Calculated properties

Q: What does r²SCAN+rVV10 give for GaAlN2 [Pna21]?
A: The density ρ is 4.78 g/cm³, the energy relative to competing phases is 2 meV atom⁻¹ and the E_coh per atom is 5.29 eV/atom.

Q: What does r²SCAN+rVV10 give for the (001) MgCdZn2Te4 surface [I-42m] (terminated by a half-occupied layer of Zn, with 2 Te beneath, from the bulk band edges)?
A: The conduction band minimum below the vacuum level is 3.65 eV.